compound, space group, functional, closest Pd–F contact distance [Å], closest Pd–Cl contact distance [Å], closest K–Cl contact distance [Å]
Cl2FKPd, "P4/mmm, No. 123", r²SCAN, 2.12, 2.48, 3.27